Q: What does dielectric-dependent PBE0 give for the monolayer MoSe2–a-Hf0.9Be0.1O1.9 interface (remark: a learned potential made the glass; this method failed its lab check)?
A: The calculated electronic band gap of the insulating layer is 6.090 eV.